| Formula | Symmetry | Theory | Cell volume [Å³] | Number of atoms in the cell |
|---|---|---|---|---|
| tetragonal Cd₃Co₂Ni | P4/mmm, No. 123 | DFT (PBEsol) | 86.24 | 6 |